Simulation summary

1. La3Mg7Zn4 (C2/m): DFT (r2SCAN) mean Bader basin volume (La) 27.3 Å³, mean Bader basin volume (Mg) 12.5 Å³, mean Bader basin volume (Zn) 40.6 Å³
2. In2Au6Pd (C2/m, monoclinic): DFT (r2SCAN) bulk modulus 135 GPa
3. TmAsS (Pnma, orthorhombic): DFT (r2SCAN) rms displacement at 298 K (Tm, a) 0.077 Å, rms displacement at 298 K (Tm, b) 0.071 Å, rms displacement at 298 K (Tm, c) 0.072 Å, rms displacement at 298 K (As, a) 0.080 Å, rms displacement at 298 K (As, b) 0.075 Å, rms displacement at 298 K (As, c) 0.074 Å
4. GaMgCaSr (F-43m, cubic): DFT (r2SCAN) elastic constant (C11) 43.2 GPa, elastic constant (C12) 22.7 GPa, elastic constant (C44) 29.3 GPa
5. AlSc2 (I4/mmm, tetragonal): DFT (r2SCAN) interband ε2 (0.5 eV) 56, interband ε2 (0.75 eV) 46, interband ε2 (1 eV) 36, interband ε2 (1.25 eV) 27, interband ε2 (1.5 eV) 20, interband ε2 (2 eV) 13
6. ScMg3Al4B16 (P6/mmm), (10-12) surface: DFT (r2SCAN) surface energy 2.30 J/m²
7. orthorhombic V6Si5(010) on top of orthorhombic Ca2Ge(001): r2SCAN+rVV10 (remark: this method failed a lab check: work of separation) work of separation 2.13 J/m²
8. rhombohedral alite (Ca3SiO5): DFT (r2SCAN) magnetic moment 0.00 μB per atom
9. diamond-cubic Si, interstitial boron diffusion, q=-1: RPA+ on r2SCAN's orbitals (remark: r2SCAN's gap at that k-point is only 0.32 eV in one structure, and the RPA is unsure at small gaps) migration barrier (in all three dimensions) 0.53 eV
10. Ba2P2S6 (P21/c), at 600 K: r2SCAN+rVV10 cubic forces at classical thermal displacements percent of harmonic 23, four phonon percent of heat carrying phonons scattering 13, tunnelling percent of conductivity 20
11. MoO3 (Pna21): DFT (r2SCAN) (remark: signs depend on the cell's orientation) electrons' part of the Pockels coefficient (r33) 1.04 pm/V, electrons' part of the Pockels coefficient (r13) -0.13 pm/V, electrons' part of the Pockels coefficient (r23) -0.34 pm/V, electrons' part of the Pockels coefficient (r42) -0.26 pm/V, electrons' part of the Pockels coefficient (r51) -0.09 pm/V
12. RhVNb2 (P4/mmm, tetragonal): DFT (LDA) (remark: without LO-TO splitting) highest zone-center phonon 275 cm⁻¹
13. ThNI (P4/nmm, tetragonal), iodine vacancy defect (VI): r2SCAN+rVV10 with HSE06 band edges (remark: further charges may be stable) transition level above valence band (+1/0) 2.73 eV, transition level below conduction band (+1/0) 0.99 eV, transition level above valence band (0/-1) 3.44 eV, transition level below conduction band (0/-1) 0.28 eV
14. BeZn3Te4 (P-43m, cubic): DFT (r2SCAN) lattice thermal conductivity in its best direction at 300 K by the Boltzmann equation in r2SCAN 15.35 W/(m K), share of the lattice thermal conductivity in r2SCAN at 300 K that is left in grains of 50 nm 29.3 %
15. Ca2GeSiN4 (I-4, tetragonal), bismuth on the silicon site (BiSi), 1/4 substitution: revM11 (remark: doubtful) computed widest gap near the Fermi level 5.702 eV
16. Pb5Ge3O11 (P3, trigonal): DFT (r2SCAN) shear modulus 22.9 GPa, Young's modulus 57.0 GPa, Poisson ratio 0.25, density 7.25 g/cm³, hydrostatic bulk modulus 37.5 GPa, universal anisotropy index 0.22; vs measured: shear modulus = 23.82 GPa (trigonal, single crystal, 298 K, Hill average of single-crystal constants, adiabatic, ultrasonic pulse), Poisson's ratio = 0.249 (trigonal, single crystal, 298 K, Hill average of single-crystal constants, adiabatic, ultrasonic pulse), density = 7.33 g/cm³ (single crystal), bulk modulus = 39.44 GPa (trigonal, single crystal, 298 K, Hill average of single-crystal constants, adiabatic, resonance)